Calculated properties

crystal, symmetry, theory, result, lab value
PtAuZn₂, #25, DFT (r2SCAN), E_above_hull 30 meV/atom; cohesive energy of the solid 3.41 eV per atom; N(EF) 0.25 per eV per atom; Sommerfeld parameter γ from the bare DOS at EF 2.40 mJ/(mol K²); density ρ 14.61 g cm⁻³; ΔHf (incl. SOC) -0.389 eV per atom, -
CaZrAs₂, #166, DFT (r2SCAN), E_above_hull 0.0 meV/atom; cohesive energy of the solid 4.79 eV per atom; N(EF) 0.12 per eV per atom; Sommerfeld parameter γ from the bare DOS at EF 1.12 mJ/(mol K²); density ρ 5.05 g cm⁻³, -
Sc₅Ir₄Pt, #123, DFT (r2SCAN), E_above_hull 8 meV/atom; cohesive energy of the solid 6.58 eV per atom; N(EF) 0.29 per eV per atom; Sommerfeld parameter γ from the bare DOS at EF 6.8 mJ/(mol K²); density ρ 11.75 g cm⁻³; ΔHf (incl. SOC) -1.131 eV per atom, -
BaSrGa2Ge2, P-3m1, DFT (r2SCAN), E_above_hull 6 meV/atom; cohesive energy of the solid 3.52 eV per atom; N(EF) 0.38 per eV per atom; Sommerfeld parameter γ from the bare DOS at EF 5.34 mJ/(mol K²); density ρ 5.35 g cm⁻³, -
ordered In₃.₅Ga₀.₅Bi, #15, r2SCAN+rVV10, E_above_hull 44 meV/atom; cohesive energy of the solid 2.64 eV per atom; N(EF) 0.40 per eV per atom; Sommerfeld parameter γ from the bare DOS at EF 4.75 mJ/(mol K²); density ρ 7.89 g cm⁻³; ΔHf (incl. SOC) 0.027 eV per atom, -
ThWB₄, #65, DFT (r2SCAN), E_above_hull 0.0 meV/atom; cohesive energy of the solid 7.00 eV per atom; N(EF) 0.33 per eV per atom; Sommerfeld parameter γ from the bare DOS at EF 4.68 mJ/(mol K²); density ρ 11.18 g cm⁻³; ΔHf (incl. SOC) -0.549 eV per atom, "density 11.25 g/cm³ (X-ray density, X-ray diffraction)"
Li₆ZnGe₂, #12, DFT (r2SCAN), E_above_hull 33 meV/atom; cohesive energy of the solid 2.42 eV per atom; N(EF) 0.17 per eV per atom; Sommerfeld parameter γ from the bare DOS at EF 3.60 mJ/(mol K²); density ρ 2.81 g cm⁻³, -
Zr₄GaC₂, #63, DFT (r2SCAN), E_above_hull 30 meV/atom; cohesive energy of the solid 6.66 eV per atom; N(EF) 0.47 per eV per atom; Sommerfeld parameter γ from the bare DOS at EF 7.70 mJ/(mol K²); density ρ 6.60 g cm⁻³, -
La₁₀Si₈N₃, #189, DFT (r2SCAN), E_above_hull 0.0 meV/atom; cohesive energy of the solid 5.37 eV per atom; N(EF) 0.28 per eV per atom; Sommerfeld parameter γ from the bare DOS at EF 14.1 mJ/(mol K²); density ρ 5.47 g cm⁻³, -
La₄YIn₅, #123, DFT (r2SCAN), E_above_hull 19 meV/atom; cohesive energy of the solid 3.82 eV per atom; N(EF) 0.43 per eV per atom; Sommerfeld parameter γ from the bare DOS at EF 10.2 mJ/(mol K²); density ρ 6.74 g cm⁻³, -
DyCoC2, Amm2, DFT (r2SCAN), E_above_hull 5 meV/atom; N(EF) 0.34 per eV per atom; Sommerfeld parameter γ from the bare DOS at EF 3.20 mJ/(mol K²); density ρ 8.61 g cm⁻³, -
CaTi₂Pt₂, #139, DFT (r2SCAN), E_above_hull 7 meV/atom; cohesive energy of the solid 5.46 eV per atom; N(EF) 0.53 per eV per atom; Sommerfeld parameter γ from the bare DOS at EF 6.25 mJ/(mol K²); density ρ 8.70 g cm⁻³; ΔHf (incl. SOC) -0.893 eV per atom, -
CrAmS₃, #62, DFT (r2SCAN), E_above_hull 13 meV/atom; cohesive energy of the solid 4.44 eV per atom; N(EF) 0.78 per eV per atom; Sommerfeld parameter γ from the bare DOS at EF 9.15 mJ/(mol K²); density ρ 6.86 g cm⁻³; ΔHf (incl. SOC) -1.536 eV per atom, -
MgNiGa, #74, DFT (r2SCAN), E_above_hull 15 meV/atom; cohesive energy of the solid 3.44 eV per atom; N(EF) 0.29 per eV per atom; Sommerfeld parameter γ from the bare DOS at EF 2.07 mJ/(mol K²); density ρ 5.87 g cm⁻³, -
MnFeCo₁₄, #65, DFT (r2SCAN), E_above_hull 2 meV/atom; cohesive energy of the solid 4.69 eV per atom; N(EF) 0.83 per eV per atom; Sommerfeld parameter γ from the bare DOS at EF 31.2 mJ/(mol K²); density ρ 8.70 g cm⁻³, -
La₄GaCBi, #63, DFT (r2SCAN), E_above_hull 50 meV/atom; cohesive energy of the solid 4.69 eV per atom; N(EF) 0.27 per eV per atom; Sommerfeld parameter γ from the bare DOS at EF 4.41 mJ/(mol K²); density ρ 6.48 g cm⁻³; ΔHf (incl. SOC) -0.618 eV per atom, -
TiPd₂, #139, DFT (r2SCAN), E_above_hull 0.0 meV/atom; cohesive energy of the solid 4.94 eV per atom; N(EF) 0.65 per eV per atom; Sommerfeld parameter γ from the bare DOS at EF 4.62 mJ/(mol K²); density ρ 9.48 g cm⁻³, -
ordered CaGa₀.₅Al₀.₅, #123, DFT (r2SCAN), E_above_hull 85 meV/atom; cohesive energy of the solid 2.99 eV per atom; N(EF) 0.43 per eV per atom; Sommerfeld parameter γ from the bare DOS at EF 2.04 mJ/(mol K²); density ρ 2.95 g cm⁻³, -
La₈Sb₃PTe₄, #166, r2SCAN+rVV10, E_above_hull 16 meV/atom; cohesive energy of the solid 5.24 eV per atom; N(EF) 0.44 per eV per atom; Sommerfeld parameter γ from the bare DOS at EF 16.6 mJ/(mol K²); density ρ 6.27 g cm⁻³; ΔHf (incl. SOC) -1.755 eV per atom, -
EuSb₂F₁₂, #5, r2SCAN+rVV10, E_above_hull 51 meV/atom; cohesive energy of the solid 4.09 eV per atom; N(EF) 0.18 per eV per atom; Sommerfeld parameter γ from the bare DOS at EF 6.5 mJ/(mol K²); density ρ 4.66 g cm⁻³; ΔHf (incl. SOC) -2.841 eV per atom, -
CaCoIr₂Ga₄, #166, DFT (r2SCAN), E_above_hull 68 meV/atom; cohesive energy of the solid 4.53 eV per atom; N(EF) 0.36 per eV per atom; Sommerfeld parameter γ from the bare DOS at EF 6.88 mJ/(mol K²); density ρ 9.59 g cm⁻³; ΔHf (incl. SOC) -0.471 eV per atom, -
Ti₅NbGa₃, #193, DFT (r2SCAN), E_above_hull 0.0 meV/atom; cohesive energy of the solid 4.73 eV per atom; N(EF) 0.48 per eV per atom; Sommerfeld parameter γ from the bare DOS at EF 10.17 mJ/(mol K²); density ρ 6.19 g cm⁻³, -
SrAu4Sn12, Im-3, DFT (r2SCAN), E_above_hull 15 meV/atom; cohesive energy of the solid 3.40 eV per atom; N(EF) 0.35 per eV per atom; Sommerfeld parameter γ from the bare DOS at EF 14.1 mJ/(mol K²); density ρ 8.52 g cm⁻³; ΔHf (incl. SOC) -0.206 eV per atom, -
La₂CuHfS₅, #36, DFT (r2SCAN), E_above_hull 76 meV/atom; cohesive energy of the solid 5.61 eV per atom; N(EF) 0.18 per eV per atom; Sommerfeld parameter γ from the bare DOS at EF 3.78 mJ/(mol K²); density ρ 5.97 g cm⁻³; ΔHf (incl. SOC) -1.952 eV per atom, -
MnRh₅Zn₄, #123, DFT (r2SCAN), E_above_hull 6 meV/atom; cohesive energy of the solid 4.07 eV per atom; N(EF) 0.54 per eV per atom; Sommerfeld parameter γ from the bare DOS at EF 12.8 mJ/(mol K²); density ρ 10.3 g cm⁻³, -
La₆Ag₃N₂, #139, DFT (r2SCAN), E_above_hull 81 meV/atom; cohesive energy of the solid 4.44 eV per atom; N(EF) 0.98 per eV per atom; Sommerfeld parameter γ from the bare DOS at EF 25.5 mJ/(mol K²); density ρ 6.44 g cm⁻³, -
Mn₂Fe, #63, DFT (r2SCAN), E_above_hull 100 meV/atom; cohesive energy of the solid 3.61 eV per atom; N(EF) 0.65 per eV per atom; Sommerfeld parameter γ from the bare DOS at EF 4.62 mJ/(mol K²); density ρ 6.77 g cm⁻³, -
ScMg₃Zn₄, #139, DFT (r2SCAN), E_above_hull 49 meV/atom; cohesive energy of the solid 2.06 eV per atom; N(EF) 0.37 per eV per atom; Sommerfeld parameter γ from the bare DOS at EF 7.04 mJ/(mol K²); density ρ 4.49 g cm⁻³, -
Hf6NiP2, P-62m, DFT (r2SCAN), E_above_hull 39 meV/atom; cohesive energy of the solid 6.33 eV per atom; N(EF) 0.63 per eV per atom; Sommerfeld parameter γ from the bare DOS at EF 13.41 mJ/(mol K²); density ρ 12.27 g cm⁻³; ΔHf (incl. SOC) -0.824 eV per atom, -
Hf3RhCu2, Cmmm, DFT (r2SCAN), E_above_hull 56 meV/atom; cohesive energy of the solid 5.76 eV per atom; N(EF) 0.82 per eV per atom; Sommerfeld parameter γ from the bare DOS at EF 11.64 mJ/(mol K²); density ρ 12.56 g cm⁻³; ΔHf (incl. SOC) -0.383 eV per atom, -
Ta₂RhPt₆, #12, DFT (r2SCAN), E_above_hull 35 meV/atom; cohesive energy of the solid 6.82 eV per atom; N(EF) 0.47 per eV per atom; Sommerfeld parameter γ from the bare DOS at EF 9.99 mJ/(mol K²); density ρ 19.51 g cm⁻³; ΔHf (incl. SOC) -0.646 eV per atom, -
Ti5Ge3C, P63/mcm, DFT (r2SCAN), E_above_hull 0.0 meV/atom; cohesive energy of the solid 5.58 eV per atom; N(EF) 0.63 per eV per atom; Sommerfeld parameter γ from the bare DOS at EF 13.41 mJ/(mol K²); density ρ 6.01 g cm⁻³, -